Computed values

Q: What does r2SCAN give for trigonal TlCrIrO6 (No. 149)?
A: The energy above the convex hull is 104 meV per atom, the cohesion energy is 4.53 eV per atom, the density of states at the Fermi level is 0.26 per eV per atom, the bare Sommerfeld coefficient is 5.58 mJ/(mol K²), the mass per unit volume is 8.50 g/cm3 and the SOC-corrected formation energy is -1.219 eV per atom.

Q: What does r2SCAN give for tetragonal CaPdAl3 (No. 107)?
A: The energy above the convex hull is 64 meV per atom, the cohesion energy is 3.97 eV per atom, the density of states at the Fermi level is 0.39 per eV per atom, the bare Sommerfeld coefficient is 4.60 mJ/(mol K²) and the mass per unit volume is 3.84 g/cm3.

Q: What does r2SCAN give for tetragonal Pd8Ga2P (No. 123)?
A: The energy above the convex hull is 20 meV per atom, the cohesion energy is 4.34 eV per atom, the density of states at the Fermi level is 0.29 per eV per atom, the bare Sommerfeld coefficient is 7.5 mJ/(mol K²) and the mass per unit volume is 10.48 g/cm3.

Q: What does PBEsol+DMFT give for tetragonal Ti2Si (No. 140)?
A: The γ is 4.059 mJ/(mol K²).